| compound | symmetry | method | density of states within about 0.2 eV of the Fermi level [states/eV per atom] | shear modulus (Hill average) [GPa] | Young's modulus (Hill average) [GPa] | elastic constant C11 [GPa] | elastic constant C12 [GPa] | elastic constant C13 [GPa] |
|---|---|---|---|---|---|---|---|---|
| MgHfBi | P4/nmm | DFT-PBEsol | 0.310 | 35.52 | 91.04 | 113.3 | 57.48 | 36.84 |